formula	space group	system	functional	ΔH_f [eV per atom]	observed
NaSc2AsTe2	P-3m1, trigonal	non-spin-polarized	r²SCAN	-1.44	-
zinc-blende CdSe	F-43m, cubic	-	HSE06+D3	-0.69	CdSe (α (hexagonal), P63mc): formation enthalpy -136 kJ/mol (298 K)
CrC3O6	R-3, rhombohedral	-	r2SCAN+U+rVV10	-1.46	-
SrY2F8	C2	-	r²SCAN	-4.37	-
Y3Ga4Ge2	C2/m, monoclinic	-	r²SCAN	-0.75	-
SrAg2SnSi	I4mm	-	GGA-PBEsol	-0.36	-
Ta5Ge2As	I4/mcm, tetragonal	-	r2SCAN+rVV10	-0.41	-
PbPtTeO6	P-31c, trigonal	-	r²SCAN	-1.04	-
Ta7Ag6	R-3m	-	GGA-PBEsol	0.39	-
Zr3Al2N	P4132	no spin	r²SCAN	-0.97	-
Y5Co19	R-3m	-	r²SCAN	-0.08	-
BiAsS3	Pnma, orthorhombic	-	r2SCAN+rVV10	-0.26	-